DFT results

CrMnO₄ [Cmcm, No. 63] was studied in r2SCAN+U, where its net moment per formula unit equals 5.00 μB.